Calculated properties

Compound	Space group	Functional	Result
SiC	P63/mmc	DFT-LDA	cell volume V (4 atoms) 33.00 Å³; volume per atom 8.251 Å³
MgCdZnO3	Cm	GGA-PBEsol	volume of the unit cell (Z = 4) 317.9 Å³
high-temperature hexagonal BaAl2O4	-	PBEsol+D3(BJ)	unit-cell volume (14 atoms) 203.9 Å³
CoAgSnGe2	Pmmn	r2SCAN meta-GGA	cell volume V 703.2 Å³; number of formula units Z 8
Mg6Cd2O	Fm-3m	r2SCAN+rVV10	unit-cell volume 660.2 Å³; number of formula units Z 4
AgAl9P4Se8	C2	r2SCAN meta-GGA	cell volume 1020 Å³; number of atoms in the cell 44; volume per atom 23.18 Å³
ZnCdP4	Pc	PBEsol+D3(BJ)	cell volume V 247.6 Å³; number of formula units Z 2
SrSc2O4	Fd-3m	r2SCAN meta-GGA	cell volume 793.0 Å³; number of atoms in the cell 56
beta-Sn3N4	P6_3/m	GGA-PBEsol	unit cell volume (Z = 2) 230.7 Å³; volume per atom 16.48 Å³
Hf2ON2	P1	r2SCAN meta-GGA	volume of the conventional unit cell 507.6 Å³; number of formula units Z 8
ZnS	P3m1	r2SCAN meta-GGA	cell volume 548.0 Å³; number of formula units Z 14
TaIr2Co	Ama2	r2SCAN meta-GGA	volume of the conventional unit cell (Z = 4) 224.0 Å³